Simulation summary

When Th₂SbN₂ [I4/mmm] is calculated with PBE, the unit-cell volume is 228.4 Å³, the number of atoms in the cell is 10 and the volume per atom is 22.84 Å³. When Mn₂Rh₃Ge [P3̄m1] is calculated with MACE-MPA-0 (machine-learned potential), the volume of the conventional unit cell (Z = 1) is 84.57 Å³ and the volume per atom is 14.10 Å³. When CaBiO2Cl [Cmcm] is calculated with r2SCAN+rVV10, the unit cell volume is 363.8 Å³ and the number of atoms in the cell is 20. We ran r²SCAN on CaMg₅ZnCu [C2/m] and found that its unit cell volume is 706.0 Å³ and its number of formula units Z is 4.